DFT results

tetragonal Mg2HfIn (space group #123) / r2SCAN / density of states at the Fermi energy: 0.40 per eV per atom